Crystal & Space group & Method & Interband part of Im ε(ω) at a photon energy of 0.5 eV & Interband part of Im ε(ω) at a photon energy of 0.75 eV & Interband part of Im ε(ω) at a photon energy of 1 eV & Interband part of Im ε(ω) at a photon energy of 1.25 eV & Interband part of Im ε(ω) at a photon energy of 1.5 eV & Interband part of Im ε(ω) at a photon energy of 2 eV \\
\hline
ScNb2Al & P4/mmm, #123 & DFT-r2SCAN & 101 & 73 & 46 & 38 & 29 & 23 \\
YCuBN & P4/nmm, #129 & DFT-r2SCAN & 15 & 19 & 22 & 13 & 8.9 & 5.0 \\